- trigonal K2CsF3 (space group P-3m1): PBEsol cell volume V (6 atoms) 126.4 Å³, volume per atom 21.07 Å³
- monoclinic Al2In3BP6 (space group Cm): PBE unit cell volume (Z = 2) 520.2 Å³
- MgCdGe2O4 (space group Pmm2): r2SCAN unit cell volume (8 atoms) 117.5 Å³
- orthorhombic CrB: CHGNet 0.3.0 (machine-learned potential) cell volume 66.66 Å³, number of atoms in the cell 8
- MgCuPCl (space group I-4m2): PBE unit cell volume 301.7 Å³, number of atoms in the cell 16, volume per atom 18.86 Å³
- 1T-HfSe2 (space group P-3m1): PET-OMat-S+D3(BJ) (machine-learned potential) cell volume 72.81 Å³, number of atoms in the cell 3, volume per atom 24.27 Å³
- rhombohedral Ag2F3 (space group R-3c): r2SCAN unit cell volume (hexagonal axes, 30 atoms) 455.8 Å³
- rhombohedral Cd3Mg2STe4 (space group R3m): r2SCAN volume of the unit cell (hexagonal axes, 30 atoms) 971.6 Å³
- tetragonal ScLiK2Br6 (space group I4/m): BEEF-vdW conventional cell volume (Z = 2) 621.8 Å³
- monoclinic Pu2YK3O9 (space group C2): r2SCAN+U cell volume V 464.4 Å³, number of atoms in the cell 30
- LaTaO4 (space group Cmc21): PBEsol unit-cell volume (24 atoms) 324.2 Å³
- monoclinic Ni2GeSi (space group P21): MACE-MPA-0 (machine-learned potential) unit cell volume 96.80 Å³, number of formula units Z 2
- TiZnGa2 (space group P4/mmm): r2SCAN unit cell volume (4 atoms) 59.38 Å³
- rhombohedral NaSbSeTe (space group R3m): PET-MAD-S 1.6 (machine-learned potential) volume of the conventional unit cell (hexagonal axes) 347.3 Å³, number of atoms in the cell 12
- monoclinic Ga3Nb4Sc2C3 (space group C2/c): r2SCAN unit-cell volume (Z = 4) 726.2 Å³
- cubic CaBaGe2O6 (space group Fm-3m): HSE06 volume of the unit cell (40 atoms) 446.8 Å³
- cubic HfK2F6 (space group Fm-3m): r2SCAN volume of the unit cell (36 atoms) 615.6 Å³
- hexagonal Ca3Ba3As2P4 (space group P-62m): r2SCAN+rVV10 volume of the conventional unit cell 350.8 Å³, number of atoms in the cell 12
- monoclinic HfCs4O4 (space group C2/m): MACE-MPA-0 (machine-learned potential) unit cell volume (Z = 2) 500.5 Å³, volume per atom 27.80 Å³
- antiperovskite PtCr3N: MS-B86bl (remark: not the ground state; doubtful) volume of the unit cell (5 atoms) 55.17 Å³
- cubic Al2Co (space group Fm-3m): LDA cell volume V 170.4 Å³, number of formula units Z 4, volume per atom 14.20 Å³
- hexagonal InMoTiC (space group P63mc): HSE06 unit cell volume (Z = 2) 115.8 Å³
- tetragonal AlTlCu2Se4 (space group I-42m): r2SCAN volume of the unit cell (16 atoms) 377.1 Å³, volume per atom 23.57 Å³
- monoclinic Ag4Mg2La3 (space group C2/m): r2SCAN unit cell volume 458.8 Å³, number of formula units Z 2
- Sr22Nb10O47 (space group P1): r2SCAN cell volume V (Z = 1) 1179 Å³, volume per atom 14.93 Å³
- KMgCrF6 (space group R-3m): r2SCAN+U cell volume V (hexagonal axes, 54 atoms) 719.3 Å³
- monoclinic Zn2HgS3 (space group Cc): r2SCAN+rVV10 volume of the conventional unit cell 508.3 Å³, number of formula units Z 4, volume per atom 21.18 Å³
- monoclinic Y4PSe2O (space group P2/m): MACE-MPA-0 (machine-learned potential) unit cell volume 170.2 Å³, number of atoms in the cell 8
- orthorhombic Sn4Pd (space group Ccce): LDA unit cell volume (20 atoms) 467.2 Å³
- tetragonal ZnMgSi2As4 (space group I-4): r2SCAN unit cell volume 359.0 Å³, number of formula units Z 2
- monoclinic AuO (space group C2/c): PBEsol cell volume V (16 atoms) 254.3 Å³
- Fe4O5 (space group Cmcm): r2SCAN0 cell volume 352.4 Å³, number of atoms in the cell 36